Formula, Symmetry, Functional, Result
CsRbK2H4, I4/mmm, DFT-HSE06, theoretical minimum direct band gap 3.31 eV; theoretical band-gap energy (incl. SOC) 3.30 eV
In2ZnSiN4, "Pc, No. 7", DFT-HSE06, theoretical minimum direct band gap 2.30 eV